Computed values

We ran r2SCAN, against HSE06's band edges on the N$_\text{i}$ defect in clinoenstatite (MgSiO$_3$) in No. 14 and found that its donor ionization energy ΔE$_D$ from the conduction band edge is 4.95 eV, its acceptor ionization energy is 3.52 eV and its min(E$_T$ − E$_V$, E$_C$ − E$_T$) for the deepest defect level is 3.21 eV.
When the As$_\text{i}$ defect in ordered Sc$_{0.125}$Ga$_{0.875}$N in No. 8 is calculated with r2SCAN, against HSE06's band edges, the donor ionization energy ΔE$_D$ from the conduction band edge is 1.49 eV, the acceptor ionization energy is 2.53 eV and the min(E$_T$ − E$_V$, E$_C$ − E$_T$) for the deepest defect level is 1.57 eV.
We ran r2SCAN, against HSE06's band edges on the Mn$_\text{i}$ defect in sinoite (Si$_2$ON$_2$) and found that its donor ionization energy ΔE$_D$ from the conduction band edge is 1.80 eV, its acceptor ionization energy is 4.81 eV and its min(E$_T$ − E$_V$, E$_C$ − E$_T$) for the deepest defect level is 3.12 eV.
We ran r2SCAN+rVV10, against HSE06's band edges on the Cr$_\text{Al}$ defect in ordered AlSb$_{0.5}$As$_{0.5}$ in No. 122 and found that its donor ionization energy ΔE$_D$ from the conduction band edge is 1.54 eV, its acceptor ionization energy is 1.02 eV and its min(E$_T$ − E$_V$, E$_C$ − E$_T$) for the deepest defect level is 0.81 eV.
We ran a hydrogen-like model (on r2SCAN's band mass) on the H$_\text{i}$ defect in LiInO$_2$ in No. 141 (remark: a hydrogen-like estimate) and found that its donor ionization energy ΔE$_D$ from the conduction band edge is 0.01 eV and its min(E$_T$ − E$_V$, E$_C$ − E$_T$) for the deepest defect level is 0.01 eV.
When the H$_\text{i}$ defect in Ag$_2$ZnSiTe$_4$ in No. 82 is calculated with r2SCAN, against HSE06's band edges, the donor ionization energy ΔE$_D$ from the conduction band edge is 0.89 eV, the acceptor ionization energy is 0.62 eV, the min(E$_T$ − E$_V$, E$_C$ − E$_T$) for the deepest defect level is 0.62 eV and the H⁺ interstitial formation energy at the valence band edge is 1.12 eV.
We ran r2SCAN, against HSE06's band edges on the Fe$_\text{Ge}$ defect in GaGeO$_3$ in No. 162 and found that its donor ionization energy ΔE$_D$ from the conduction band edge is 3.24 eV, its acceptor ionization energy is 1.86 eV, its min(E$_T$ − E$_V$, E$_C$ − E$_T$) for the deepest defect level is 1.86 eV, its defect-related photoluminescence (PL) peak energy is 1.27 eV and its classical capture barrier is 0.51 eV.
When the Zn$_\text{i}$ defect in Ag$_2$CdSiSe$_3$S in No. 8 is calculated with r2SCAN+rVV10, against HSE06's band edges, the donor ionization energy ΔE$_D$ from the conduction band edge is 0.38 eV and the min(E$_T$ − E$_V$, E$_C$ − E$_T$) for the deepest defect level is 0.38 eV.
We ran r2SCAN, against HSE06's band edges on the Co$_\text{Ni}$ defect in KNi$_2$AlO$_6$ in No. 162 and found that its donor ionization energy ΔE$_D$ from the conduction band edge is 2.38 eV, its acceptor ionization energy is 2.48 eV and its min(E$_T$ − E$_V$, E$_C$ − E$_T$) for the deepest defect level is 0.89 eV.
When the N$_\text{i}$ defect in La$_3$InO$_6$ in No. 36 is calculated with r2SCAN, against HSE06's band edges, the donor ionization energy ΔE$_D$ from the conduction band edge is 2.06 eV, the acceptor ionization energy is 2.31 eV and the min(E$_T$ − E$_V$, E$_C$ − E$_T$) for the deepest defect level is 2.06 eV.
When the Mo$_\text{Ti}$ defect in monoclinic La$_2$Ti$_2$O$_7$ is calculated with r2SCAN, against HSE06's band edges, the donor ionization energy ΔE$_D$ from the conduction band edge is 1.15 eV, the acceptor ionization energy is 3.57 eV and the min(E$_T$ − E$_V$, E$_C$ − E$_T$) for the deepest defect level is 1.55 eV.
When the Ir$_\text{Sr}$ defect in SrCaU$_2$O$_8$ in No. 166 is calculated with r2SCAN, against HSE06's band edges, the donor ionization energy ΔE$_D$ from the conduction band edge is 0.90 eV, the acceptor ionization energy is 2.80 eV and the min(E$_T$ − E$_V$, E$_C$ − E$_T$) for the deepest defect level is 1.71 eV.
When Be on Al's site in Y2Al25N27 in F222 is calculated with r2SCAN, against HSE06's band edges, the donor ionization energy ΔE$_D$ from the conduction band edge is 1.90 eV, the acceptor ionization energy is 1.82 eV and the min(E$_T$ − E$_V$, E$_C$ − E$_T$) for the deepest defect level is 1.82 eV.
When the C$_\text{i}$ defect in Zn$_3$TeSe$_2$ in No. 9 is calculated with r2SCAN+rVV10, against HSE06's band edges, the donor ionization energy ΔE$_D$ from the conduction band edge is 1.71 eV, the acceptor ionization energy is 1.69 eV and the min(E$_T$ − E$_V$, E$_C$ − E$_T$) for the deepest defect level is 0.58 eV.